formula  space group  measured  functional  heat capacity at constant pressure at 300 K (r2SCAN) [J/(mol K)]
Ta4Ag3Al4C2  P-3m1, trigonal  -  r2SCAN, quasi-harmonic to first order, at constant pressure, with the electrons' part, if any  287
LiTa3O8  P21/c, monoclinic  -  r2SCAN, quasi-harmonic to first order, at constant pressure, with the electrons' part, if any  227
CaPd3Se4  Pm-3n, cubic  -  r2SCAN, quasi-harmonic to first order, at constant pressure, with the electrons' part, if any  192.8
thorium dicarbide (ThC2)  I4/mmm, tetragonal  ThC2 (α, C2/c): heat capacity 56.7 J/(mol K) (298 K)  r2SCAN, quasi-harmonic to first order, at constant pressure, with the electrons' part, if any  58.5